Calculated properties

We ran r²SCAN on orthorhombic TaNb5Ru6 (space group Immm) and found that its ⟨V_Bader⟩(Ta) is 12.6 Å3, its ⟨V_Bader⟩(Nb) is 13.5 Å3 and its ⟨V_Bader⟩(Ru) is 18.2 Å3.
When orthorhombic Sc3CoAl5 (space group Amm2) is calculated with r²SCAN, the Drude plasma frequency is 2.54 eV, the Fermi-surface rms average of vF is 3.05 ×10⁵ m/s, the resistivity–mean free path product (ρλ) is 24.8 ×10⁻¹⁶ Ω m², the ωp,min is 2.08 eV, the largest principal value of ωp is 3.24 eV and the ρ × λ (best axis) is 16.4 ×10⁻¹⁶ Ω m².
When monoclinic Cu2MoO5 (space group C2/m) is calculated with Meep, on r²SCAN with the gap of HSE06, the zone efficiency of a planar lens at 532 nm is 43 %.
We ran r²SCAN on orthorhombic SrNi2AsN (space group Cmcm) and found that its nearest-neighbour Ni–N distance is 1.82 angstrom, its nearest-neighbour Ni–As distance is 2.43 angstrom and its nearest-neighbour Sr–N distance is 2.63 angstrom.
We ran r²SCAN+rVV10 on tetragonal CsRb2SbSe4 (space group I-4) and found that its nearest-neighbour Sb–Se distance is 2.48 angstrom, its nearest-neighbour Rb–Se distance is 3.31 angstrom and its nearest-neighbour Cs–Se distance is 3.51 angstrom.
When the Ni 2p core level of La3NiGe2 (space group Pnma) (reference: NiAl, in space group 221) is calculated with r²SCAN, the binding energy relative to the Fermi level is 852.34 eV, the core-level shift (CLS) is -0.46 eV, the initial-state contribution to the binding energy shift is -0.34 eV and the final-state contribution to the core-level shift is -0.11 eV.
We ran PBEsol on tetragonal NiPd5Cd2 (space group I4/mmm) and found that its net magnetization is 0.14 Bohr magnetons per atom.
We ran TM on La (space group Im-3m) (at 2 GPa) and found that its electronic density of states near the Fermi level (within about 0.2 eV) is 2.710 states/eV per atom and its average electron speed at the Fermi level is 3.194 10⁵ m/s.
When tetragonal Hf8Rh2AgAu (space group I4/mmm) (-3% biaxial strain in the (110) plane, other dimensions held) is calculated with PET-MAD-S 1.6 (machine-learned potential), the frequency of the lowest Γ-point optical mode (negative values denote imaginary frequencies) is 55.45 cm^-1.
We ran r²SCAN+rVV10 on the HfSe3/PtTe2 vdW heterojunction (remark: unreliable, as it has next to no gap) and found that its binding energy per unit area is 16.35 meV Å⁻², its separation between the two sheets is 3.605 angstrom and its interfacial dipole is 0.163 eV.
We ran r²SCAN on HfSb (space group Cmcm) and found that its Hf 5d electron count per atom (filled states) is 3.2, its occupied Hf 5d band center relative to the Fermi level is -2.09 eV, its Sb 5s electron count per atom (filled states) is 1.5, its occupied Sb 5s band center relative to the Fermi level is -9.76 eV, its Sb 5p electron count per atom (filled states) is 3.5 and its occupied Sb 5p band center relative to the Fermi level is -3.21 eV.
We ran r²SCAN+rVV10 with HSE06 band edges on a Li-on-Cd substitution in rhombohedral ordered CdTe0.75Se0.25 (space group R3m) (site 3a at 0 0 0, in the growth that favours it most) and found that its charge-state 0 formation energy (EF at the VB maximum) is 0.82 eV and its charge-state -1 formation energy (EF at the VB maximum) is 0.89 eV.